Simulation summary

1. cesium cadmium nitrite (R3), valence-band holes: r2SCAN+SOC Seebeck coefficient at 600 K (doping 1e+18 per cm³) 771 μV/K, Seebeck coefficient at 600 K (doping 1e+19 per cm³) 572 μV/K, Seebeck coefficient at 600 K (doping 1e+20 per cm³) 374 μV/K, Seebeck coefficient at 600 K (doping 1e+21 per cm³) 175 μV/K
2. BaSi6N8 (Imm2), electrons: HSE06+SOC Seebeck coefficient at 600 K (doping 1e+18 per cm³) -656 μV/K, Seebeck coefficient at 600 K (doping 1e+19 per cm³) -458 μV/K, Seebeck coefficient at 600 K (doping 1e+20 per cm³) -263 μV/K, Seebeck coefficient at 600 K (doping 1e+21 per cm³) -90 μV/K
3. lithium peroxide (Pnma), valence-band holes: HSE06+SOC Seebeck coefficient at 600 K (doping 1e+18 per cm³) 755 μV/K, Seebeck coefficient at 600 K (doping 1e+19 per cm³) 557 μV/K, Seebeck coefficient at 600 K (doping 1e+20 per cm³) 360 μV/K, Seebeck coefficient at 600 K (doping 1e+21 per cm³) 176 μV/K
4. Li8SiO6 (P63cm), holes: HSE06+SOC (remark: The holes are so heavy that they may hop rather than move in bands, which the calculation assumes) Seebeck coefficient at 600 K (doping 1e+18 per cm³) 853 μV/K, Seebeck coefficient at 600 K (doping 1e+19 per cm³) 655 μV/K, Seebeck coefficient at 600 K (doping 1e+20 per cm³) 457 μV/K, Seebeck coefficient at 600 K (doping 1e+21 per cm³) 260 μV/K
5. Bi2Sb2Te3Se3 (R3m), electrons: HSE06+SOC Seebeck coefficient at 600 K (doping 1e+20 per cm³) -79 μV/K
6. Bi1 O6 Sb1 W1 (C2), valence-band holes: r2SCAN+SOC Seebeck coefficient at 600 K (doping 1e+18 per cm³) 728 μV/K, Seebeck coefficient at 600 K (doping 1e+19 per cm³) 530 μV/K, Seebeck coefficient at 600 K (doping 1e+20 per cm³) 332 μV/K, Seebeck coefficient at 600 K (doping 1e+21 per cm³) 139 μV/K
7. strontium thiocyanate (C2/c), electrons as charge carriers: r2SCAN+SOC Seebeck coefficient at 600 K (doping 1e+18 per cm³) -769 μV/K, Seebeck coefficient at 600 K (doping 1e+19 per cm³) -570 μV/K, Seebeck coefficient at 600 K (doping 1e+20 per cm³) -372 μV/K, Seebeck coefficient at 600 K (doping 1e+21 per cm³) -172 μV/K
8. CaMgGe (Pnma), electrons: r2SCAN+SOC (remark: The undoped crystal's own electrons and holes change the coefficient by 10 μV/K or more up to 10¹⁸ per cm³ at 300 K, up to 10¹⁹ at 600 K and up to 10²⁰ at 900 K, and the second set's often at heavier doping and lower temperature too. Those values hang on the gap, and on giving electrons and holes the same relaxation time. r2SCAN usually makes a gap too narrow. HSE06 gives these bands a gap of 0.27 eV) Seebeck coefficient at 600 K (doping 1e+18 per cm³) -30 μV/K, Seebeck coefficient at 600 K (doping 1e+19 per cm³) -165 μV/K, Seebeck coefficient at 600 K (doping 1e+20 per cm³) -242 μV/K, Seebeck coefficient at 600 K (doping 1e+21 per cm³) -104 μV/K
9. monoclinic strontium chromate, valence-band holes: HSE06+SOC (remark: The holes are so heavy that they may hop rather than move in bands, which the calculation assumes) Seebeck coefficient at 600 K (doping 1e+18 per cm³) 793 μV/K, Seebeck coefficient at 600 K (doping 1e+19 per cm³) 595 μV/K, Seebeck coefficient at 600 K (doping 1e+20 per cm³) 397 μV/K, Seebeck coefficient at 600 K (doping 1e+21 per cm³) 203 μV/K
10. Al1 Ga1 Sb2 (R3m), electrons as charge carriers: r2SCAN+SOC (remark: The undoped crystal's own electrons and holes change the coefficient by 10 μV/K or more up to 10¹⁸ per cm³ at 900 K, and the second set's often at heavier doping and lower temperature too. Those values hang on the gap, and on giving electrons and holes the same relaxation time. r2SCAN usually makes a gap too narrow. HSE06 gives these bands a gap of 0.81 eV) Seebeck coefficient at 600 K (doping 1e+18 per cm³) -308 μV/K, Seebeck coefficient at 600 K (doping 1e+19 per cm³) -187 μV/K, Seebeck coefficient at 600 K (doping 1e+20 per cm³) -129 μV/K
11. Ag1 P1 S1 (Pnma), electrons as charge carriers: HSE06+SOC Seebeck coefficient at 600 K (doping 1e+18 per cm³) -644 μV/K, Seebeck coefficient at 600 K (doping 1e+19 per cm³) -447 μV/K, Seebeck coefficient at 600 K (doping 1e+20 per cm³) -250 μV/K, Seebeck coefficient at 600 K (doping 1e+21 per cm³) -70 μV/K
12. huntite-type thulium aluminum borate, valence-band holes: r2SCAN+SOC (remark: The holes are so heavy that they may hop rather than move in bands, which the calculation assumes) Seebeck coefficient at 600 K (doping 1e+18 per cm³) 913 μV/K, Seebeck coefficient at 600 K (doping 1e+19 per cm³) 715 μV/K, Seebeck coefficient at 600 K (doping 1e+20 per cm³) 517 μV/K, Seebeck coefficient at 600 K (doping 1e+21 per cm³) 323 μV/K
13. As1 Au2 Ba4 P1 (P2/m), electrons as charge carriers: HSE06+SOC Seebeck coefficient at 600 K (doping 1e+18 per cm³) -541 μV/K, Seebeck coefficient at 600 K (doping 1e+19 per cm³) -346 μV/K, Seebeck coefficient at 600 K (doping 1e+20 per cm³) -166 μV/K, Seebeck coefficient at 600 K (doping 1e+21 per cm³) -54 μV/K
14. Ba4 O8 Rh1 Sb1 (Cmmm), valence-band holes: r2SCAN+SOC (remark: The undoped crystal's own electrons and holes change the coefficient by 10 μV/K or more up to 10¹⁹ per cm³ at 600 K and up to 10²⁰ at 900 K, and the second set's often at heavier doping and lower temperature too. Those values, of which some even have their sign reversed, hang on the gap, and on giving electrons and holes the same relaxation time. r2SCAN usually makes a gap too narrow. HSE06 gives these bands a gap of 1.84 eV) Seebeck coefficient at 600 K (doping 1e+18 per cm³) -332 μV/K, Seebeck coefficient at 600 K (doping 1e+19 per cm³) 173 μV/K, Seebeck coefficient at 600 K (doping 1e+20 per cm³) 344 μV/K, Seebeck coefficient at 600 K (doping 1e+21 per cm³) 165 μV/K
15. Mg2 Nb2 O7 (C2/m), valence-band holes: HSE06+SOC Seebeck coefficient at 600 K (doping 1e+18 per cm³) 690 μV/K, Seebeck coefficient at 600 K (doping 1e+19 per cm³) 492 μV/K, Seebeck coefficient at 600 K (doping 1e+20 per cm³) 299 μV/K, Seebeck coefficient at 600 K (doping 1e+21 per cm³) 136 μV/K
16. Mg4 S1 Se2 Te1 (P4̄m2), valence-band holes: HSE06+SOC Seebeck coefficient at 600 K (doping 1e+18 per cm³) 712 μV/K, Seebeck coefficient at 600 K (doping 1e+19 per cm³) 513 μV/K, Seebeck coefficient at 600 K (doping 1e+20 per cm³) 315 μV/K, Seebeck coefficient at 600 K (doping 1e+21 per cm³) 115 μV/K